Compound  Symmetry  Case  Method  Result
AuRhLa2C  P4/mmm  -  r2SCAN meta-GGA  hull distance 67 meV/atom; atomization energy per atom 5.50 eV/atom; total density of states (TDOS) at E_F 0.41 per eV per atom; unenhanced Sommerfeld coefficient γ 4.75 mJ/(mol K²); ρ 8.82 g/cm3; energy of formation including the spin-orbit interaction -0.638 eV/atom
OsPb2SrO6  P2_1/c  -  r2SCAN meta-GGA  hull distance 29 meV/atom; atomization energy per atom 4.88 eV/atom; total density of states (TDOS) at E_F 0.23 per eV per atom; unenhanced Sommerfeld coefficient γ 5.5 mJ/(mol K²); ρ 8.67 g/cm3; energy of formation including the spin-orbit interaction -1.567 eV/atom
Al2Au4Ca  I4/mmm  -  r2SCAN meta-GGA  hull distance 29 meV/atom; atomization energy per atom 3.87 eV/atom; total density of states (TDOS) at E_F 0.28 per eV per atom; unenhanced Sommerfeld coefficient γ 4.62 mJ/(mol K²); ρ 11.47 g/cm3; energy of formation including the spin-orbit interaction -0.609 eV/atom
MoWTe4  Cm  -  r2SCAN+rVV10  hull distance 9 meV/atom; atomization energy per atom 4.27 eV/atom; total density of states (TDOS) at E_F 0.18 per eV per atom; unenhanced Sommerfeld coefficient γ 2.58 mJ/(mol K²); ρ 8.31 g/cm3; energy of formation including the spin-orbit interaction -0.191 eV/atom
Ir2LaO6  P-31m  -  r2SCAN meta-GGA  heat capacity C_v at 50 K 35.1 J/(mol K); heat capacity C_v at 100 K 75.6 J/(mol K); heat capacity C_v at 200 K 137.7 J/(mol K); heat capacity C_v at 298 K 173.7 J/(mol K); heat capacity C_v at 600 K 208.8 J/(mol K); heat capacity C_v at 1000 K 218.7 J/(mol K)
In3Au4Si  Pmm2  -  r2SCAN meta-GGA  hull distance 106 meV/atom; atomization energy per atom 3.30 eV/atom; total density of states (TDOS) at E_F 0.28 per eV per atom; unenhanced Sommerfeld coefficient γ 5.28 mJ/(mol K²); ρ 11.97 g/cm3; energy of formation including the spin-orbit interaction -0.116 eV/atom
Pb4CdRb3  Pmmn  -  r2SCAN meta-GGA  hull distance 20 meV/atom; atomization energy per atom 2.10 eV/atom; total density of states (TDOS) at E_F 0.32 per eV per atom; unenhanced Sommerfeld coefficient γ 5.92 mJ/(mol K²); ρ 5.81 g/cm3; energy of formation including the spin-orbit interaction -0.304 eV/atom
Sn3Ti7H2  Cmmm  -  PBEsol+DMFT at 600 K with a fixed double counting  percentage of magnetic-ion-derived states at the poorer edge of the DMFT gap E_g, reported as 0 if E_g is zero or set by a wide band 0.00 %; electronic heat capacity coefficient by DMFT 33.5 mJ/(mol K²)
Al3PdSr  I4mm  -  r2SCAN meta-GGA  hull distance 27 meV/atom; atomization energy per atom 3.89 eV/atom; total density of states (TDOS) at E_F 0.40 per eV per atom; unenhanced Sommerfeld coefficient γ 4.75 mJ/(mol K²); ρ 4.37 g/cm3
Pt3Y4Si  Pmm2  -  r2SCAN meta-GGA  hull distance 19 meV/atom; atomization energy per atom 5.99 eV/atom; total density of states (TDOS) at E_F 0.62 per eV per atom; unenhanced Sommerfeld coefficient γ 11.76 mJ/(mol K²); ρ 9.02 g/cm3; energy of formation including the spin-orbit interaction -1.201 eV/atom
AlNi3MnLa  P-6m2  -  r2SCAN meta-GGA  hull distance 58 meV/atom; atomization energy per atom 4.49 eV/atom; total density of states (TDOS) at E_F 0.55 per eV per atom; unenhanced Sommerfeld coefficient γ 7.74 mJ/(mol K²); ρ 7.03 g/cm3
Al2PdIr2MnTi2  P-4m2  -  r2SCAN meta-GGA  hull distance 0.0 meV/atom; atomization energy per atom 5.63 eV/atom; total density of states (TDOS) at E_F 0.30 per eV per atom; unenhanced Sommerfeld coefficient γ 5.76 mJ/(mol K²); ρ 10.4 g/cm3; energy of formation including the spin-orbit interaction -0.860 eV/atom
Nb2Te3  C2/m  -  r2SCAN+rVV10  hull distance 19 meV/atom; atomization energy per atom 4.75 eV/atom; total density of states (TDOS) at E_F 0.41 per eV per atom; unenhanced Sommerfeld coefficient γ 4.75 mJ/(mol K²); ρ 7.62 g/cm3; energy of formation including the spin-orbit interaction -0.533 eV/atom
AlTlRh4Sc2  P4/mmm  -  PBEsol+DMFT  electronic specific-heat coefficient γ 5.624 mJ/(mol K²)
In5Ti6Hf  Immm  -  r2SCAN meta-GGA  hull distance 35 meV/atom; atomization energy per atom 4.08 eV/atom; total density of states (TDOS) at E_F 0.66 per eV per atom; unenhanced Sommerfeld coefficient γ 18.7 mJ/(mol K²); ρ 7.40 g/cm3; energy of formation including the spin-orbit interaction -0.215 eV/atom
SmCo9Si2  I41/amd  -  r2SCAN meta-GGA  hull distance 96 meV/atom; total density of states (TDOS) at E_F 0.70 per eV per atom; unenhanced Sommerfeld coefficient γ 19.8 mJ/(mol K²); ρ 8.25 g/cm3; total moment (4f moments not included) 12.79 μB per formula unit
holmium dititanate pyrochlore (Ho2Ti2O7)  -  -  r2SCAN meta-GGA  entropy of lattice vibrations at 50 K 30 J/(mol K); entropy of lattice vibrations at 100 K 75 J/(mol K); entropy of lattice vibrations at 200 K 166 J/(mol K); entropy of lattice vibrations at 298 K 243 J/(mol K); entropy of lattice vibrations at 600 K 409 J/(mol K); entropy of lattice vibrations at 1000 K 543 J/(mol K)
AlVCo  I4mm  in the unit cell of CoFeAl  PBEsol+DMFT  electronic specific-heat coefficient γ 9.462 mJ/(mol K²)
Pd8B2As  C2/m  -  r2SCAN meta-GGA  hull distance 84 meV/atom; atomization energy per atom 4.59 eV/atom; total density of states (TDOS) at E_F 0.39 per eV per atom; unenhanced Sommerfeld coefficient γ 10.2 mJ/(mol K²); ρ 10.51 g/cm3
Ba2Ag5Sn3  Ibam  -  r2SCAN meta-GGA  hull distance 47 meV/atom; atomization energy per atom 3.17 eV/atom; total density of states (TDOS) at E_F 0.43 per eV per atom; unenhanced Sommerfeld coefficient γ 10.1 mJ/(mol K²); ρ 7.38 g/cm3; energy of formation including the spin-orbit interaction -0.351 eV/atom
Ni5Co2W5  C2/m  -  PBEsol+DMFT  electronic specific-heat coefficient γ 32.72 mJ/(mol K²)
HfCaN2  R-3m  -  r2SCAN meta-GGA  entropy of lattice vibrations at 50 K 4.4 J/(mol K); entropy of lattice vibrations at 100 K 18.4 J/(mol K); entropy of lattice vibrations at 200 K 50.8 J/(mol K); entropy of lattice vibrations at 298 K 79.6 J/(mol K); entropy of lattice vibrations at 600 K 140.8 J/(mol K); entropy of lattice vibrations at 1000 K 189.6 J/(mol K)
Hf4In2BN  P-3m1  -  r2SCAN meta-GGA  hull distance 35 meV/atom; atomization energy per atom 5.98 eV/atom; total density of states (TDOS) at E_F 0.34 per eV per atom; unenhanced Sommerfeld coefficient γ 6.32 mJ/(mol K²); ρ 11.27 g/cm3; energy of formation including the spin-orbit interaction -0.828 eV/atom
Y2Co6Al3B  P-6m2  on the lattice of Y2Ir6Al3B  PBEsol+DMFT  electronic specific-heat coefficient γ 46.66 mJ/(mol K²)